Calculated properties

Compound; Symmetry; Theory; Result
AuCN; R3m, #160; r2SCAN; "conventional cell volume (hexagonal axes) 176.5 Å³; number of atoms in the cell 9"
C18H16BrS8; P-1, #2; r2SCAN+rVV10; conventional cell volume (43 atoms) 505.2 Å³
Ga4Cd3Ag3Te10; R32, #155; r2SCAN+rVV10; "conventional cell volume (hexagonal axes) 3589 Å³; number of formula units Z 6"
SnHfS4; I-4, #82; AM05; "conventional cell volume 354.0 Å³; number of atoms in the cell 12"
BiTlTe2; R-3m, #166; r2SCAN+rVV10; conventional cell volume (hexagonal axes, Z = 3) 416.3 Å³
Pt2Ag2Zn; I4/mmm; LDA; conventional cell volume (10 atoms) 147.7 Å³
In4STe5; C2/m, #12; MACE-MPA-0 (machine-learned potential); "conventional cell volume 638.2 Å³; number of formula units Z 2"
Mn2Au2AsSb; P4mm, #99; PET-OMat-S (machine-learned potential); "conventional cell volume 113.6 Å³; number of formula units Z 1"